Simulation summary

According to r2SCAN + SOC, trigonal TlSnVBr₆ in No. 149 has a magnetic anisotropy constant of 0.29 MJ/m³ and a magnetic anisotropy energy of 0.55 meV per magnetic atom.
According to PET-MAD-S 1.6 (machine-learned potential), SnGe7C4 in P3m1 (+1% uniaxial strain along [11-20], other dimensions held) has an energy relative to the unstrained cell of 0.999 meV/atom and a uniaxial stress, positive in tension of 2.003 GPa.
At the r2SCAN+rVV10 and r2SCAN level, tetragonal CdZn₃Se₄ in No. 115 shows a largest longitudinal e of 0.13 C/m², a largest longitudinal d of 2.0 pC/N, a largest shear d of 4.1 pC/N, a size of hydrostatic d of 0.0 pC/N, a largest longitudinal g of 23.8 mV m/N and a largest thickness coupling k2 of 0.2 %.
According to HSE06 + SOC, negative charge carriers (e⁻) in stillwellite-type SrBAsO₅ has a Seebeck coefficient at 900 K (doping 1e+18 per cm³) of -551 μV/K, a Seebeck coefficient at 900 K (doping 1e+19 per cm³) of -354 μV/K and a Seebeck coefficient at 900 K (doping 1e+20 per cm³) of -170 μV/K.
According to r2SCAN, monoclinic Sc₃AsTe in No. 11 has an elastic constant (C44) of 49.5 GPa, an elastic constant (C55) of 39.4 GPa, an elastic constant (C66) of 56.5 GPa, an elastic constant (C15) of 4.2 GPa, an elastic constant (C25) of -0.3 GPa and an elastic constant (C35) of -5.6 GPa.
According to r2SCAN, orthorhombic RbMgSb in No. 63 has a volume of 34.9 Å³/atom.
According to r2SCAN, orthorhombic Ba₂ErCu₃O₇ in No. 47 (remark: 4f moments left out) has a log moment slope with log volume of 0.06 and a hydrostatic bulk modulus of 121 GPa.
At the PBEsol level, rhombohedral In₂Ga₅Sb₇ in No. 160 shows a lowest optical phonon at the zone centre (negative if imaginary) of 22.82 cm⁻¹.
At the r2SCAN+rVV10 level, C4H10I3NZr in P-1 shows an electron density of states mass of 5.9 m_e, an effective density of conduction states at 300 K of 3.6e+20 per cm³, a distance to the next conduction band of 0.10 eV, a hole mass of 2.5 m_e, a hole density of states mass of 3.5 m_e and an effective density of valence states at 300 K of 1.7e+20 per cm³.
At the r2SCAN+rVV10 level, Bi₂O₂Se(101) (I4/mmm) on a Gd₃BiO₃(001) (C2/m) substrate shows a work of separation of 1.97 J/m², a shortest distance across of 2.25 Å and an interface dipole of 0.593 eV.
At the r2SCAN with HSE06 band edges level, Ni_Al in rhombohedral Al₄C₃ (Wyckoff 6c, x = 0, y = 0, z = 0.29) shows a zero phonon line (hole capture at charge -2) of 1.45 eV, a relaxation energy (hole capture at charge -2) of 0.50 eV, a mean phonon energy (hole capture at charge -2) of 45 meV, a lower bound on the Huang Rhys factor (hole capture at charge -2) of 11.2, a classical barrier to nonradiative capture (hole capture at charge -2) of 0.45 eV and an emission peak if radiative (hole capture at charge -2) of 0.95 eV.
At the r2SCAN+rVV10 level, Ba2SrPt4Sb3 in P-4m2 shows an absorption of a small sphere in water (400 to 700 nm) of 18 μm²/μm³ and an absorption of a small sphere in water (700 to 1350 nm) of 6.8 μm²/μm³.
According to HSE06, tetragonal Li₂TiF₆ in No. 136 has a theoretical band gap of 6.78 eV.
At the r2SCAN+rVV10 level, trigonal ZnGa₂HfS₆ in No. 162 shows a magnetic moment of 0.00 μB/atom.
According to r2SCAN, ZrTaB4 in P6/mmm (no spin) has a formation energy of -0.88 eV/atom.
At the r2SCAN+rVV10 shifted to the HSE06 gap level, monoclinic La₂YScSe₆ in No. 14 shows a theoretical onset above band gap of 0.20 eV, an onset of direct absorption at 10 per μm of 3.03 eV, a direct absorption at 589 nm of 0.00 per μm and an efficiency of an ideal solar cell 0.5 μm thick by direct absorption of 9.2 %.